First-principles data

Within HSE06 hybrid DFT, rhombohedral MgMnC2O6 [R-3] is found to have a computed least direct gap of 5.73 eV.

Within r2SCAN meta-GGA, trigonal Ag3CoC6As6 [P-31m] (remark: without LO-TO splitting) is found to have a top optical phonon of 1149 cm⁻¹.

Interstitial Se in LaSeF [P63/mmc] was studied in HSE06 hybrid DFT, where its transition level above valence band (+2/0) equals 0.57 eV and its transition level below conduction band (+2/0) equals 2.06 eV.

Within r²SCAN with spin–orbit coupling, monoclinic K2Mo3O10 (potassium trimolybdate) [C2/c] is found to have a valence spin splitting of 0.00 meV, a valence spin splitting coefficient α of 0.00 eV Å, a conduction spin splitting of 0.00 meV and a conduction spin splitting coefficient α of 0.00 eV Å.

Fr2ZrI6 [Fm-3m] was studied in r²SCAN+rVV10, where its energy above hull equals 0.0 meV/atom, its density equals 5.42 g/cm³ and its formation energy with spin-orbit coupling equals -1.440 eV/atom.

Within r2SCAN meta-GGA, rhombohedral MgHgSeTe [R3m] (remark: without LO-TO splitting) is found to have a top optical phonon of 288 cm⁻¹.

Within r²SCAN+rVV10, tetragonal BaAl2Te4(100) on zircon-type HfSiO4(101) is found to have a work of separation of 0.63 J/m², a shortest distance across of 2.65 Å and an interface dipole of 1.37 eV.

ZrMoP [P-62m] was studied in DFT (PBEsol), where its volume equals 15.6 Å³ per atom.

SnTi2CGe2 [I-4m2] was studied in DFT (PBEsol), where its energy of formation equals 0.10 eV per atom.

Silicon incorporated on the indium sublattice in rhombohedral Ga2InLa4 [R-3m] (1 in 4) was studied in PET-OMAD-S (machine-learned potential), where its substitution energy equals -0.50 eV.

hexagonal CoHf6P2 [P-62m] was studied in r2SCAN meta-GGA, where its volume equals 17.8 Å³ per atom.

Within HSE06 hybrid DFT, a Nb atom occupying an In site (Nb_In) in a-InGaZnO4 (averaged over sites) (remark: this method missed its lab check; a learned potential made the glass; only 1 of 6 sites gave a value) is found to have a vertical level above valence band (charge +1 to +2) of 1.87 eV and a vertical level below conduction band (charge +1 to +2) of 0.90 eV.

orthorhombic Cr4Hf2Ge5 [Ibam] was studied in r2SCAN meta-GGA, where its density equals 8.91 g/cm³.

orthorhombic PdNiLa [Immm] was studied in r2SCAN meta-GGA, where its electrons per atom (filled shells, La 5d) equals 2.1, its band centre from the Fermi level (filled shells, La 5d) equals -2.54 eV, its electrons per atom (filled shells, La 4f) equals 0.2, its band centre from the Fermi level (filled shells, La 4f) equals -2.02 eV, its electrons per atom (filled shells, Ni 3d) equals 8.9 and its band centre from the Fermi level (filled shells, Ni 3d) equals -1.61 eV.

tetragonal PtCo3N [P-4m2] was studied in MACE-MPA-0 (machine-learned potential) (remark: not the ground state), where its volume equals 10.6 Å³ per atom.

trigonal Pb2BO3Br [P321] (at 300 K) was studied in r2SCAN meta-GGA, where its frequency below which heat is carried (50%) equals 36 cm-1.

tetragonal Hf2GaRbO6 [P4/mmm] (at 5 GPa) was studied in DFT (PBEsol), where its computed smallest direct gap equals 1.758 eV.

L12 TmIn3(110) on orthorhombic CaSnO3(100) was studied in r²SCAN+rVV10, where its shortest distance across equals 2.01 Å and its interface dipole equals -0.45 eV.

Ca substituting for Ba in BaCdP2O7 [P-1] (1 in 4) was studied in r2SCAN meta-GGA, where its computed widest gap near the Fermi level equals 4.533 eV and its computed gap between filled and empty levels equals 4.533 eV.

trigonal Pu2MnBa3O9 [P-3m1] was studied in r²SCAN+U, where its sizes of spin moments (with spin-orbit coupling, Mn) equals 4.00 μB and its sizes of spin moments (with spin-orbit coupling, Pu) equals 2.77 μB.

Within r²SCAN+rVV10 with HSE06 band edges, fluorine incorporated on the oxygen sublattice in monoclinic C4H4BrN2NaO3 [C2/c] (site 8f at 0.15 0.36 0.86) is found to have a unpaired electrons (charge +1) of 0.00, a unpaired electrons (charge 0) of 1 and a unpaired electrons (charge -1) of 0.00.

The (101) surface of tetragonal Pt2BaP [I4_1/amd] (a half layer of Pt termination above Ba) was studied in r²SCAN+rVV10, where its work function equals 2.93 eV.

Within r2SCAN meta-GGA, tetragonal Ag2Cu2Ca [I4/mmm] is found to have a computed band gap of 0.00 eV.

monoclinic VTi2O5 [C2/c] was studied in r²SCAN+U and PBEsol+U, where its static permittivity equals 34.6.

Negative charge carriers (e⁻) in tetragonal Sc2Ba3O5S [P4/mmm] was studied in r²SCAN with spin–orbit coupling, where its Seebeck coefficient at 300 K (doping 1e+18 per cm³) equals -442 μV/K, its Seebeck coefficient at 300 K (doping 1e+19 per cm³) equals -249 μV/K, its Seebeck coefficient at 300 K (doping 1e+20 per cm³) equals -96 μV/K and its Seebeck coefficient at 300 K (doping 1e+21 per cm³) equals -28 μV/K.

Within r2SCAN meta-GGA, tetragonal NbCu2Ge [P4/mmm] is found to have a states at the Fermi level of 0.38 per eV per atom.

full-Heusler AlMnNi2 was studied in r2SCAN meta-GGA, where its magnetisation equals 1.16 T and its spin polarisation at Fermi level equals -56 %.

Within r²SCAN with HSE06 band edges, carbon incorporated on the oxygen sublattice in monoclinic Li2HfO3 (lithium hafnate) [C2/c] (site 8f at 0.23 0.42 0.51, in the growth that favours it most) (remark: further charges may be stable) is found to have a formation energy with Fermi level in mid gap of 4.38 eV.

Within r2SCAN meta-GGA, monoclinic Na3TaF8 (sodium octafluorotantalate) [C2/c] is found to have an electrons per atom (filled shells, Ta 5d) of 2.0, a band centre from the valence band top (filled shells, Ta 5d) of -3.63 eV, an electrons per atom (filled shells, F 2p) of 5.6 and a band centre from the valence band top (filled shells, F 2p) of -1.77 eV.

Within r²SCAN+rVV10, HgSnSe [Cmme] is found to have a bulk modulus of 33 GPa.

Within HSE06 hybrid DFT, orthorhombic RbVH2P2O6 [Cmc2_1] is found to have a sizes of the largest moments within atomic spheres (V) of 1.57 μB.

In the lab, PON (cristobalite-type, I-42d) shows a bulk modulus of 59.8 GPa (single crystal, 298 K, fourth-order Birch-Murnaghan fit to 55 GPa, single-crystal X-ray diffraction). cristobalite-type phosphorus oxynitride [I2_12_12_1] was studied in r2SCAN meta-GGA, where its shear modulus equals 59.7 GPa, its Young's modulus equals 133 GPa, its Poisson ratio equals 0.12, its density equals 2.71 g/cm³, its hydrostatic bulk modulus equals 53.2 GPa and its universal anisotropy index equals 0.79.